Calculated properties

## SrMg2N2 [#164]
GGA-PBEsol results
lowest optical phonon at the zone centre (negative if imaginary): 136.5 cm⁻¹
mean linear thermal expansion coefficient at 300 K: 11.47 10⁻⁶/K
thermal expansion coefficient across the c axis at 300 K: 9.550 10⁻⁶/K
thermal expansion coefficient along the c axis at 300 K: 15.30 10⁻⁶/K
mean Grüneisen parameter at 300 K: 1.456
heat capacity at constant pressure at 300 K: 103.00 J/(mol K)

## Mg3HgTe4 [P-43m]
r²SCAN results
lowest optical phonon at the zone centre (negative if imaginary): 33.18 cm⁻¹
mean linear thermal expansion coefficient at 300 K: 5.766 10⁻⁶/K
mean Grüneisen parameter at 300 K: 0.575
heat capacity at constant pressure at 300 K: 190.32 J/(mol K)
entropy at 298.15 K: 333.76 J/(mol K)

## 4H-carborundum (SiC) [#186]
r²SCAN results
lowest optical phonon at the zone centre (negative if imaginary): 200.3 cm⁻¹
mean linear thermal expansion coefficient at 300 K: 2.297 10⁻⁶/K
thermal expansion coefficient across the c axis at 300 K: 2.250 10⁻⁶/K
thermal expansion coefficient along the c axis at 300 K: 2.391 10⁻⁶/K
mean Grüneisen parameter at 300 K: 0.733
heat capacity at constant pressure at 300 K: 26.66 J/(mol K)
experiment: linear thermal expansion coefficient 4 10⁻⁶/K (4H), linear thermal expansion coefficient 4.2 10⁻⁶/K (4H, in the basal plane), linear thermal expansion coefficient 4.13 10⁻⁶/K (4H, along c), heat capacity 27.6 J/(mol K) (4H, 298 K); SiC (phase not stated): Grüneisen parameter 0.76 (300 K)

## TaPt [#51]
PET-OMAD-S (machine-learned potential) results
lowest optical phonon at the zone centre (negative if imaginary): 72.04 cm⁻¹
mean linear thermal expansion coefficient at 300 K: 7.582 10⁻⁶/K
mean Grüneisen parameter at 300 K: 2.290
heat capacity at constant pressure at 300 K: 48.94 J/(mol K)
entropy at 298.15 K: 75.88 J/(mol K)